crystal; symmetry; system; theory; result
ScZrZnIn intermetallic; Pmmm, #47; -; r²SCAN; bulk resistivity times mean free path along the axis where the product is largest 56.5 ×10⁻¹⁶ Ω m²
cadmium sitting on aluminum or gallium sites where the AlN layer meets the underlying GaN(0001); -; 2.85×10¹⁴ cm⁻²; HSE06; "interfacial segregation energy relative to bulk GaN -0.03 eV; interfacial segregation energy relative to bulk AlN -0.11 eV; impurity energy difference (AlN bulk minus GaN bulk) 0.08 eV"
La4Au3Ge (lanthanum gold germanide); Pmm2, #25; -; r²SCAN; average volume per atom 28 Å^3/atom
Ca6In2O (calcium indium oxide); Fm-3m, #225; -; r²SCAN; "principal component of the electric field gradient at the calcium site -0.24 ×10²¹ V/m²; Ca quadrupolar asymmetry parameter η_Q 0.00; modulus of the calcium nuclear quadrupole coupling e²Qq/h 0.241 MHz; highest zero-field quadrupole resonance frequency of the Ca nuclei 0.052 MHz; principal component of the electric field gradient at the indium site 0.00 ×10²¹ V/m²; principal component of the electric field gradient at the oxygen site 0.00 ×10²¹ V/m²"
BaIr2Ga2 intermetallic; I4/mmm, #139; -; r²SCAN; average interband contribution to Im(ε) in the 800–2500 nm range 30
Tl2AuBr5 (thallium gold bromide); C2/m, #12; -; r²SCAN+rVV10; theoretical band gap E_g 0.9 eV
Y4ZnSi3 (yttrium zinc silicide); Pmm2, #25; -; r²SCAN; "modulus of rigidity 60.1 GPa; Young's modulus E 146 GPa; Poisson coefficient 0.21; volumetric mass density 4.70 g/cm³; bulk modulus under hydrostatic loading 84.2 GPa; Ranganathan–Ostoja-Starzewski anisotropy index 0.30"
SnGeO4; Cmmm; Sb on Ge's site; DD-RSH-CAM; "E(1+/0) - E_VBM 4.25 eV; donor ionization energy (1+/0) 0.02 eV"
calcium metaborate-I; -; temp. 300 K; r²SCAN; volumetric specific heat at constant volume 2.24 MJ/(m³ K)
chalcopyrite In0.5Ga0.5P; I-42d, #122; point defect P_In; r²SCAN with HSE06 band edges; free-to-bound emission linewidth at room temperature (hole capture in charge state 0) 0.29 eV
trirutile LiFe2F6; P4_2nm, #102; -; r²SCAN+U; "per-atom electron population of the occupied Fe(3d) states 5.8; band center ε_3d − E_VBM of occupied Fe states -5.47 eV; per-atom electron population of the occupied F(2p) states 5.7; band center ε_2p − E_VBM of occupied F states -5.22 eV"
ordered Sn0.5Ge0.5; P3m1, #156; at 1.5 gigapascals; r²SCAN; volumetric strain -2.697 %